Simulation summary

## RbUO3Cl (space group P21/m)
HSE06 results
theoretical least direct gap: 3.82 eV
theoretical band gap with spin-orbit coupling: 3.23 eV